Th2VS5 in C2/c was studied in DFT-r2SCAN, where its maximum local magnetic moment equals 2.27 Bohr magnetons, its μ0M equals 0.00 T and its min(E_non-FM) − EFM equals -35 meV per magnetic atom.

TlPd2Ho in Fm-3m was studied in DFT-r2SCAN, where its atomic volume equals 19.4 Å³/atom.

Within DD-r2SCANH with spin-orbit coupling, NaTaB2O6 in R-3 is found to have a calculated bandgap of 7.37 eV.

AlCuRu2 in I-4m2 was studied in SevenNet-l3i5 (machine-learned potential), where its GH equals 33.53 GPa, its E_VRH equals 95.43 GPa, its C11 equals 228.3 GPa, its C12 equals 203.5 GPa, its C13 equals 186.3 GPa and its C33 equals 256.8 GPa.

Within r2SCAN, at 300 K with vibrations, InTlPd4Na2 in P4/mmm is found to have a vibrationally corrected r²SCAN volume at 300 K of 17.75 Å³/atom.

Within r2SCAN+U, SrCrF6 in P-1 (remark: the magnetic order is undecided) is found to have a maximum local magnetic moment of 1.62 Bohr magnetons, a μ0M of 0.24 T and a min(E_non-FM) − EFM of 0.0 meV per magnetic atom.

A neutral W vacancy (next to 5 S and 1 Se) in W3S4Se2 in Cm (27-atom cell) was studied in DFT (LDA), where its calculated max. energy gap near EF equals 0.619 eV and its calculated HOMO-LUMO energy gap ΔEHL equals 0.000 eV.

Within DFT-HSE06, TlSiH2Br in P21/m is found to have a calculated Eg^dir of 2.87 eV.

NiTe2 in Pa-3 was studied in DFT-r2SCAN, where its ρ_calc equals 7.70 g/cm^3, its energy above the convex hull of competing phases equals 63 meV per atom, its atomization energy per atom equals 3.23 eV atom⁻¹ and its Fermi-level density of states equals 0.16 per eV per atom. Measurements on NiTe2 (P-3m1) find a density of 7.72 g/cm³ (directly measured).

Ru2GeHf in P4/mmm was studied in DFT-r2SCAN, where its softest optical mode frequency at q = 0 (negative if unstable) equals 122.5 1/cm, its 300 K lattice-scattering resistivity in the basal plane equals 22.81 micro-ohm cm, its c-axis electron-phonon resistivity at 300 K equals 116.7 micro-ohm cm, its electron-phonon mass enhancement parameter λ equals 0.367 and its electronic mean free path at T = 300 K equals 14.21 nm.

Within DFT-HSE06, ZrCuCsTe3 in Cmcm is found to have a calculated bandgap of 0.27 eV.

Pt3LaB in P4mm was studied in DFT-r2SCAN, where its formation enthalpy equals -0.98 eV atom⁻¹.